{"compound": "silver niobate", "space_group": "No. 63", "method": "hybrid DFT (HSE06)", "electronic permittivity": 6.27, "refractive index": 2.50, "birefringence": 0.012, "reflectance below the gap": 0.184, "electronic polarisability [Å³ per formula unit]": 9.22}
{"compound": "C2CoSm", "space_group": "No. 9", "method": "DFT (r2SCAN)", "elastic constant (C11) [GPa]": 293, "elastic constant (C12) [GPa]": 110, "elastic constant (C13) [GPa]": 103, "elastic constant (C22) [GPa]": 287, "elastic constant (C23) [GPa]": 102, "elastic constant (C33) [GPa]": 394}